{"formula": "UO5Se", "sg": "P2_1/m", "case": "electron carriers", "xc": "HSE06+SOC", "remark": "The electrons are so heavy that they may hop rather than move in bands, which the calculation assumes", "absolute Seebeck coefficient S(T = 600 K) at doping level N = 1e+18 cm⁻³ [μV K⁻¹]": -838, "absolute Seebeck coefficient S(T = 600 K) at doping level N = 1e+19 cm⁻³ [μV K⁻¹]": -640, "absolute Seebeck coefficient S(T = 600 K) at doping level N = 1e+20 cm⁻³ [μV K⁻¹]": -441, "absolute Seebeck coefficient S(T = 600 K) at doping level N = 1e+21 cm⁻³ [μV K⁻¹]": -242}
{"formula": "CaPdPtGa2", "sg": "I-4m2", "xc": "DFT-r2SCAN", "fraction of daylight transmitted by a 10-nm-thick film [%]": 36, "hyperbolic window width [eV]": 0.00, "average imaginary part of the interband relative permittivity (800–2500 nm)": 45}
{"formula": "ZnMg3O4", "sg": "Cm", "xc": "DFT-r2SCAN", "second-order elastic constant C11 [GPa]": 177, "second-order elastic constant C12 [GPa]": 102, "second-order elastic constant C13 [GPa]": 89.5, "second-order elastic constant C22 [GPa]": 206, "second-order elastic constant C23 [GPa]": 108, "second-order elastic constant C33 [GPa]": 202}
{"formula": "AlZn4Cu3La2", "sg": "P-4m2", "xc": "DFT-r2SCAN", "occupation n_3d per Zn atom": 9.9, "band center ε_3d − EF of occupied Zn states [eV]": -7.35, "occupation n_3p per Al atom": 2.9, "band center ε_3p − EF of occupied Al states [eV]": -2.49}
{"formula": "ZrYP", "sg": "I4/mmm", "xc": "DFT-r2SCAN", "EFG Vzz (P) [×10²¹ V/m²]": 0.61, "electric field gradient asymmetry η at the phosphorus nucleus": 0.00}
{"formula": "CsRbNaBP2", "sg": "C2/m", "xc": "r²SCAN+SOC", "spin-orbit-induced spin splitting in the valence band [meV]": 0.00, "α (VB spin splitting) [eV Å]": 0.00, "CB spin splitting [meV]": 0.00, "spin-splitting coefficient α for conduction electrons [eV Å]": 0.00}
{"formula": "R-3m NaScO2(10-14) on I4/mmm Ca4P2O(001)", "xc": "r²SCAN+rVV10", "work of interfacial separation [J/m²]": 0.724, "shortest film–substrate distance [Å]": 2.31, "interfacial dipole [eV]": -0.927}
{"formula": "CaRuPdSi2", "sg": "I-4m2", "xc": "DFT-r2SCAN", "V/N [Å3/atom]": 16.9}
{"formula": "Ga2Cu4LaCa2", "sg": "C2/m", "xc": "DFT-r2SCAN", "ε″ (interband, 0.5 eV)": 84, "ε″ (interband, 0.75 eV)": 49, "ε″ (interband, 1 eV)": 35, "ε″ (interband, 1.25 eV)": 26, "ε″ (interband, 1.5 eV)": 24, "ε″ (interband, 2 eV)": 12}
{"formula": "Ga2ZnIrSc4", "sg": "R-3m", "xc": "DFT-r2SCAN", "rigidity modulus [GPa]": 50.6, "Young's modulus of elasticity [GPa]": 130, "Poisson ratio": 0.29, "theoretical density [g/cc]": 6.65, "K [GPa]": 101, "universal anisotropy factor AU": 1.6}
{"formula": "SmKSe2", "sg": "R-3m", "xc": "r²SCAN+rVV10", "remark": "without LO-TO splitting", "highest Γ-point phonon frequency [cm-1]": 178}
{"formula": "CdHg2Te3", "sg": "Cc", "case": "point defect Va_Hg, at (0, 0.08, 0) on Wyckoff site 4a, growth optimized to form this defect", "xc": "r²SCAN+rVV10 with HSE06 band edges", "remark": "further charges may be stable", "formation energy E_f of the defect with charge +2 for a Fermi level at the top of the valence band [eV]": 1.76, "formation energy E_f of the defect with charge 0 for a Fermi level at the top of the valence band [eV]": 1.37, "formation energy E_f of the defect with charge -2 for a Fermi level at the top of the valence band [eV]": 1.61}